According to r2SCAN+rVV10, GeBiSb3Te7 (P3m1) has a cell volume V (12 atoms) of 386.6 Å³. At the r2SCAN meta-GGA level, TaIrNi (#44) shows a cell volume V (6 atoms) of 85.41 Å³. According to r2SCAN+D3(BJ), K2Sr2AsP (P-4m2) has a cell volume V (6 atoms) of 205.1 Å³. According to r2SCAN meta-GGA, Ca5Cu2Rh2O12 (#1) has a cell volume V (Z = 1) of 265.4 Å³ and a volume per atom of 12.64 Å³. According to r2SCAN meta-GGA, Li2MgB2 (P-6m2) has a cell volume V (5 atoms) of 67.95 Å³. At the DFT (PBEsol) level, Al2Ga2CO4 (#9) shows a cell volume V (36 atoms) of 468.5 Å³. At the r2SCAN+D3(BJ) level, Sb3InTe6 (#160) shows a cell volume V (hexagonal axes, 30 atoms) of 969.2 Å³ and a volume per atom of 32.31 Å³. According to r2SCAN+rVV10, WOI2 (C2/m) has a cell volume V of 406.2 Å³ and a number of atoms in the cell of 16.